BaTe2 in I4/mcm, (112) surface, ending in half a plane of Ba2Te2 over Te, from the bulk band edges by r2SCAN+rVV10 => E_vac − E_CBM 3.04 eV
C6H8CdN6O6 in P21/c by r2SCAN+rVV10 shifted to the HSE06 gap => direct-transition absorption onset at α = 1 × 10⁴ cm⁻¹ 5.86 eV, computed energy difference ΔE (absorption onset minus band gap) 0.09 eV, direct-transition absorption onset at α = 10 × 10⁴ cm⁻¹ 6.04 eV, linear absorption coefficient (direct transitions, 589 nm) 0.00 per μm, ideal solar cell efficiency η (thickness L = 0.5 μm, direct absorption) 0.0 %